Calculated properties

formula  symmetry  case  method  remark  result
Dy2UC3  C2/m  -  DFT-r2SCAN  -  volume 16.0 Å³ per atom
Sc4IrAg3  P4/mmm, No. 123  193Ir Mössbauer resonance  DFT-r2SCAN  -  isomer shift against Ir metal (Ir) 1.54 mm/s
beryllium metaphosphate  C2221, No. 20  -  DFT-r2SCAN  -  strongest Raman line 1257 cm-1; strongest Raman line percent of area 19; strongest Raman line efficiency 21 ×10⁻⁹ per cm per sr; total Raman efficiency 110 ×10⁻⁹ per cm per sr; mean electronic permittivity 2.30
Nb2CrFe  P4/mmm, No. 123  -  DFT-r2SCAN  -  mean interband ε2 from 800 to 2500 nm 40
HfO2  Pca21  La on Hf's site next to Y on Hf's site  DFT-HSE06  the host may rearrange around La_Hf–Y_Hf(+1)  transition level above valence band (+1/0) 0.56 eV; transition level below conduction band (+1/0) 5.53 eV
a-S0.38Ge0.32Te0.18P0.12  -  -  r2SCAN+rVV10  a learned potential made the glass; its conductivities tend to be high  Cahill-Pohl minimum thermal conductivity at 300 K 0.37 W/(m K); Cahill-Pohl minimum thermal conductivity at high temperature 0.37 W/(m K); longitudinal speed of sound 2.87 km/s; transverse speed of sound 1.62 km/s
La8Ge5P  I-4, No. 82  -  DFT-r2SCAN  -  bulk modulus 54 GPa
K2AcLuSe4  P2/m, No. 10  -  DFT-r2SCAN  -  density 5.270 g/cm³; mean distance to the nearest neighbour 3.019 Å; lattice constant a 7.553 Å; lattice constant b 4.346 Å; lattice constant c 8.041 Å; β of the conventional cell 108.1 °
V3Ag  Cmmm, No. 65  -  DFT-r2SCAN  -  resistivity times mean free path along worst axis 19.0 ×10⁻¹⁶ Ω m²
Na2Eu2Ti3O10  I4/mmm  -  DFT-r2SCAN  -  electrons per atom (filled shells, Eu 5d) 1.0; band centre from the Fermi level (filled shells, Eu 5d) -3.16 eV; electrons per atom (filled shells, Eu 4f) 6.3; band centre from the Fermi level (filled shells, Eu 4f) -1.18 eV; electrons per atom (filled shells, Ti 3d) 2.0; band centre from the Fermi level (filled shells, Ti 3d) -3.47 eV
In3Te  R-3m, No. 166  -  r2SCAN+rVV10  -  interband ε2 (0.5 eV) 40; interband ε2 (0.75 eV) 39; interband ε2 (1 eV) 47; interband ε2 (1.25 eV) 37; interband ε2 (1.5 eV) 33; interband ε2 (2 eV) 25
Nb2Si2O8(SO4)  Cc  -  DFT-r2SCAN  -  energy of formation -2.56 eV per atom